First-principles data

Zr3PS3 (I4_132)
functional: r2SCAN shifted to the HSE06 gap
zero-frequency electronic refractive index: 6.68
ε_∞: 44.6
n(589 nm): 1.49
direct absorption onset at α = 1 μm⁻¹: 0.54 eV
calculated E_onset − E_g: 0.30 eV
direct absorption onset at α = 10 μm⁻¹: 0.57 eV

MoCa2O4F (C2/m)
functional: r2SCAN+U shifted to the HSE06 gap
zero-frequency electronic refractive index: 2.13
ε_∞: 4.56
n(589 nm): 2.23
long-wavelength Δn: 0.327
birefringence at 589 nm: 0.388
Abbe number V_d: 15

TiNpRbO5 (C2/c)
functional: r2SCAN shifted to the HSE06 gap
zero-frequency electronic refractive index: 1.96
ε_∞: 3.83
n(589 nm): 2.02
long-wavelength Δn: 0.137
birefringence at 589 nm: 0.182
direct absorption onset at α = 1 μm⁻¹: 2.98 eV

RuOBr2 (Immm)
functional: r2SCAN+rVV10 shifted to the HSE06 gap
zero-frequency electronic refractive index: 3.44
ε_∞: 11.8
long-wavelength Δn: 2.098
birefringence at 589 nm: 4.216
direct absorption onset at α = 1 μm⁻¹: 1.86 eV
calculated E_onset − E_g: 0.12 eV

PaHg2TlCl6 (Fm-3m)
functional: r2SCAN+rVV10 shifted to the HSE06 gap
zero-frequency electronic refractive index: 1.90
ε_∞: 3.62
n(589 nm): 2.00
direct absorption onset at α = 1 μm⁻¹: 2.35 eV
calculated E_onset − E_g: 0.00 eV
direct absorption onset at α = 10 μm⁻¹: 4.25 eV

MgBi2Se4 (R-3m)
functional: r2SCAN shifted to the HSE06 gap + spin-orbit coupling
zero-frequency electronic refractive index: 3.78
ε_∞: 14.3
n(589 nm): 4.40
long-wavelength Δn: 0.208
birefringence at 589 nm: 0.212
direct absorption onset at α = 1 μm⁻¹: 0.75 eV

C14H19BF2O3 (P-1)
functional: r2SCAN+rVV10 shifted to the HSE06 gap
zero-frequency electronic refractive index: 1.64
ε_∞: 2.70
n(589 nm): 1.67
long-wavelength Δn: 0.149
birefringence at 589 nm: 0.179
Abbe number V_d: 36

AgCsSiO3 (C2/m)
functional: r2SCAN shifted to the HSE06 gap
zero-frequency electronic refractive index: 1.67
ε_∞: 2.80
n(589 nm): 1.70
long-wavelength Δn: 0.099
birefringence at 589 nm: 0.121
Abbe number V_d: 30

NbTlNa2S4 (Fmm2)
functional: r2SCAN+rVV10 shifted to the HSE06 gap
zero-frequency electronic refractive index: 2.49
ε_∞: 6.18
n(589 nm): 2.75
long-wavelength Δn: 0.034
birefringence at 589 nm: 0.066
Abbe number V_d: 5.5

Li2RbSbI6 (R-3)
functional: r2SCAN shifted to the HSE06 gap + spin-orbit coupling
zero-frequency electronic refractive index: 2.16
ε_∞: 4.68
n(589 nm): 2.37
long-wavelength Δn: 0.081
birefringence at 589 nm: 0.127
Abbe number V_d: 5.9

Cu2YTbO4 (P-3m1)
functional: r2SCAN shifted to the HSE06 gap
zero-frequency electronic refractive index: 2.06
ε_∞: 4.24
n(589 nm): 2.14
long-wavelength Δn: 0.143
birefringence at 589 nm: 0.184
Abbe number V_d: 16

MgFr2F4 (I4/mmm)
functional: r2SCAN shifted to the HSE06 gap
zero-frequency electronic refractive index: 1.58
ε_∞: 2.51
n(589 nm): 1.60
long-wavelength Δn: 0.001
birefringence at 589 nm: 0.001
Abbe number V_d: 78